Computed values

DFT-r2SCAN run on VMnP [Pnma, No. 62] finished: net magnetic moment = 0.00 μB/formula unit
DFT-r2SCAN run on AlMo4N5 [I4/mmm] finished: net magnetic moment = 0.00 μB/formula unit
DFT-PBE run on ErNiGa [Pnma, No. 62] (remark: 4f moments left out) finished: net magnetic moment = 0.00 μB/formula unit
DFT-r2SCAN run on Er₂Cu₂In [P4/mbm, No. 127] (remark: 4f moments left out) finished: net magnetic moment = 0.00 μB/formula unit
DFT-r2SCAN run on BiInSn2O8 [Immm] finished: net magnetic moment = 0.00 μB/formula unit
DFT-r2SCAN run on ScZr₂H₅ [P3m1, No. 156] finished: net magnetic moment = 0.00 μB/formula unit
r2SCAN+rVV10 run on TlBiF4 [P4/mmm] finished: net magnetic moment = 0.00 μB/formula unit
HISS run on AgCuAsO4 [I-4] (remark: doubtful: it relaxed to a cell whose proportions differ from the given one's by over 8%; other calculations of this phase find no net moment) finished: net magnetic moment = 1.00 μB/formula unit
WC run on Ir₂Co₄AlGa₅ [I4/mmm, No. 139] (remark: another spin order may be lower) finished: net magnetic moment = 0.99 μB/formula unit
PBE+U run on Ba₂Mn₃O₅ [C2/m, No. 12] finished: net magnetic moment = 0.00 μB/formula unit
HSEsol run on InAsS₄ [I4̄, No. 82] finished: net magnetic moment = 0.00 μB/formula unit
DFT-r2SCAN run on Cu₇Hg₂Ga₇Cl₃₂ [P1, No. 1] finished: net magnetic moment = 0.00 μB/formula unit
DFT-r2SCAN run on manganese monosilicide (MnSi) [F4̄3m, No. 216] (remark: another spin order may be lower) finished: net magnetic moment = 2.80 μB/formula unit
r2SCAN+rVV10 run on CrSbS₂ [C2/m, No. 12] finished: net magnetic moment = 0.00 μB/formula unit
r2SCAN+U run on La₂Cu₂O₅ [Cc, No. 9] finished: net magnetic moment = 0.00 μB/formula unit
DFT-r2SCAN run on Ti3MnRu2 [P4/mmm] finished: net magnetic moment = 0.00 μB/formula unit
DFT-r2SCAN run on Ir2VGa [P4/mmm] finished: net magnetic moment = 0.00 μB/formula unit
DFT-r2SCAN run on BaSmIr [Pnma, No. 62] (remark: 4f moments left out) finished: net magnetic moment = 0.00 μB/formula unit
DFT-PBEsol run on cubic Laves phase HfNi₂ finished: net magnetic moment = 0.00 μB/formula unit
DFT-PBEsol run on Sr₂IrNiO₆ [I4/m, No. 87] (remark: other calculations of this phase find no net moment) finished: net magnetic moment = 4.73 μB/formula unit
DFT-HSE06 run on MgCo₄Zn₃ [P4/mmm, No. 123] (remark: another spin order may be lower) finished: net magnetic moment = 7.06 μB/formula unit
DFT (LDA) run on Fe₇Pd [Im3̄m, No. 229] finished: net magnetic moment = 18.79 μB/formula unit
DFT-r2SCAN run on LaYSiPoO₄ [Pbcm, No. 57] finished: net magnetic moment = 0.00 μB/formula unit
r2SCAN+U run on SrMn₂O₄ [Pbcm, No. 57] finished: net magnetic moment = 0.00 μB/formula unit